Compound & Space group & Theory & Result \\
\hline
Ca$_4$N$_2$S & Cmcm & DFT-r2SCAN & elastic constant (C44) 43.5 GPa; elastic constant (C55) 30.5 GPa; elastic constant (C66) 41.7 GPa \\
InLi$_2$Mg & Fm-3m & DFT-r2SCAN & elastic constant (C11) 45.7 GPa; elastic constant (C12) 27.1 GPa; elastic constant (C44) 45.4 GPa \\